1. Pb6S2Te3Se in C2: hybrid DFT (HSE06) ΔHf -0.49 eV/atom
2. MnPt₃ in P6₃/mmc, No. 194: DFT (r2SCAN) 3d-projected local density of states at the Fermi level per eV per manganese atom 0.21, 5d-projected local density of states at the Fermi level per eV per platinum atom 0.89